Compound; Space group; Case; Method; Result
cesium bromodiiodide(0 0 1) surface; Pnma, #62; d_slab = 4.8 Å; DFT (r2SCAN); theoretical lowest direct band-gap energy E_dir 2.512 eV
LiAlAs2O7; C2; at 600 K; DFT (r2SCAN); "frequency at which the normalised accumulated lattice thermal conductivity for 100 nm crystallites reaches 50% 99 cm^-1; frequency at which the normalised accumulated lattice thermal conductivity for 100 nm crystallites reaches 90% 339 cm^-1"
Mg23La6C; Fm-3m, #225; -; DFT (r2SCAN); "T_c (μ* = 0.10) 2.5 K; T_c (μ* = 0.16) 0.94 K"
ScPdGa; P-6m2; -; DFT (r2SCAN); "in-plane ρλ product 14.87 10⁻¹⁶ Ω m²; ρλ product along [001] 9.202 10⁻¹⁶ Ω m²"